| Crystal | Space group | Case | Method | Remark | Result |
|---|---|---|---|---|---|
| alpha-SrSiO3 | C2/c | chlorine-for-oxygen substitution, 8f position, fractional coordinates 0.22, 0.41, 0.38, synthesis conditions most favouring the defect | r2SCAN with HSE06 band edges | - | formation energy with Fermi level at valence band top (charge +1) -1.70 eV; formation energy with Fermi level at valence band top (charge 0) 3.15 eV; formation energy with Fermi level at valence band top (charge -1) 7.30 eV |
| Ca2B6O11 | P21/c | B vacancy, site 4e at 0.2 0.24 0.31, in the growth that favours it most | r2SCAN with HSE06 band edges | further charges may be stable | formation energy with Fermi level at valence band top (charge +3) 2.38 eV; formation energy with Fermi level at valence band top (charge +2) 2.42 eV; formation energy with Fermi level at valence band top (charge +1) 2.86 eV; formation energy with Fermi level at valence band top (charge 0) 4.77 eV; formation energy with Fermi level at valence band top (charge -1) 7.09 eV; formation energy with Fermi level at valence band top (charge -2) 10.08 eV |
| ordered ZnSiSb0.5As1.5 | C2 | terbium-for-zinc substitution, under the most favorable growth conditions for the defect | r2SCAN with HSE06 band edges | - | formation energy with Fermi level at valence band top (charge +1) 1.75 eV; formation energy with Fermi level at valence band top (charge 0) 2.91 eV; formation energy with Fermi level at valence band top (charge -1) 4.25 eV; formation energy with Fermi level at valence band top (charge -2) 6.17 eV; formation energy with Fermi level at valence band top (charge -3) 7.82 eV |
| Sr3AlSb3 | Cmce | O on Sb's site, site 8f at 0 0.21 0.39, in the growth that favours it most | r2SCAN+rVV10 with HSE06 band edges | - | formation energy with Fermi level at valence band top (charge +1) 1.40 eV; formation energy with Fermi level at valence band top (charge -1) 2.88 eV |